Calculated properties

## Al1 Cr1 Mn1 Nb1 in F-43m
r2SCAN results
formation energy per atom: -0.18 eV atom⁻¹

## Au2 Mg1 in C2/m
r2SCAN results
Au 5d contribution to N(E_F) in states per eV per Au atom: 0.068

## Sb1 Se6 Tl5 in C2/m
r2SCAN+rVV10 results
theoretical fundamental gap including spin–orbit effects: 0.00 eV

## Al2 Nd1 Ni1 in Cmcm
BEEF-vdW results
total magnetic moment per atom: 0.93 μB/atom

## As1 In3 Se2 Te1 in Cm, mobile electrons
HSE06 + spin-orbit coupling results
Seebeck coefficient S at room temperature and doping concentration 1e+18 cm⁻³: -226 μV K⁻¹
Seebeck coefficient S at room temperature and doping concentration 1e+19 cm⁻³: -80 μV K⁻¹
Seebeck coefficient S at room temperature and doping concentration 1e+20 cm⁻³: -24 μV K⁻¹

## Ag1 Ca2 Sc1 Se4 in P2/m
r2SCAN results
C11: 106 GPa
C12: 35.3 GPa
C13: 42.1 GPa
C22: 107 GPa
C23: 41.4 GPa
C33: 97.1 GPa

## S22 W7 in P1
r2SCAN+rVV10 results
formation energy per atom: -0.64 eV atom⁻¹

## Eu2 La1 N1 Sn1 in P4/mmm
r2SCAN+rVV10 results
N 2p contribution to N(E_F) in states per eV per N atom: 0.10

## cubic perovskite BaZrO3, lanthanum incorporated on the barium sublattice (LaBa)
r2SCAN with HSE06 band edges results
remark: further charges may be stable
number of unpaired spins in charge state +1: 0.00
number of unpaired spins in charge state 0: 1

## La3PS2 in P-3m1
r2SCAN+rVV10 results
electronic DOS at the Fermi energy: 0.40 per eV per atom

## Ba1 Ca1 O6 Sn2 in P4/mmm
v2-sregTM results
effective mass of electrons: 0.21 m₀

## Au4 Ga3 La1 in P4/mmm
r2SCAN results
DOS at E_F with SOC: 0.44 per eV per atom

## Au1 Pd1 Sr1 in C2/m
r2SCAN results
ε_2 at 3 eV excluding the intraband (Drude) term: 9.9
ε_2 at 5 eV excluding the intraband (Drude) term: 4.4

## Ti2SnTaO8 in Cmmm
r2SCAN+U results
formation energy per atom: -2.90 eV atom⁻¹

## Ba1 Bi2 Mg1 Sr1 in Cmc2_1, hole-type charge carriers
HSE06 + spin-orbit coupling results
Seebeck coefficient S at T = 900 K and doping concentration 1e+18 cm⁻³: 6 μV K⁻¹
Seebeck coefficient S at T = 900 K and doping concentration 1e+19 cm⁻³: 215 μV K⁻¹
Seebeck coefficient S at T = 900 K and doping concentration 1e+20 cm⁻³: 159 μV K⁻¹

## F6 Pb1 Sn1 in R-3
r2SCAN + spin-orbit coupling results
valence-band spin splitting: 0.00 meV
coefficient α of the SOC-induced valence-band spin splitting: 0.00 eV Å
spin splitting Δ_CB: 0.00 meV
conduction-band spin-splitting constant α: 0.00 eV Å

## rock-salt LaN in Fm-3m
HSE06 results
ε_∞: 9.43
n: 3.07
birefringence Δn: 0.000
sub-bandgap reflectance: 0.259
clamped-ion polarisability: 6.57 Å³ per formula unit

## Li1 O5 Ti1 V1 in C2/c
r2SCAN results
energy above hull (E_hull): 43 meV per atom
E_coh per atom: 5.93 eV atom⁻¹
crystal density: 3.32 g/cm³

## B2 Fe1 Mn1 in Pmn2_1
r2SCAN results
C44: 171 GPa
C55: 207 GPa
C66: 205 GPa

## Zr2Rh3Si in R-3m
r2SCAN results
bulk modulus B_0: 205 GPa

## InGa4P3Bi2 in R3m, on the lattice of InGa4As3Bi2
r2SCAN results
density of states within about 0.2 eV of the Fermi energy: 0.084 states/eV per atom

## ScNbN2 in P63/mmc, (10-13) surface
r2SCAN results
work function: 2.93 eV

## Cd1 S5 Zn4 in P3m1, sulfur-on-cadmium antisite (SCd), Wyckoff position 1a (0, 0, 0)
r2SCAN with HSE06 band edges results
remark: further charges may be stable
emission linewidth at room temperature for electron capture by the +1 charge state: 0.44 eV

## Hf2 Pd1 V1 in P4/mmm
r2SCAN results
abs(m_spin) on V (SOC): 1.76 Bohr magnetons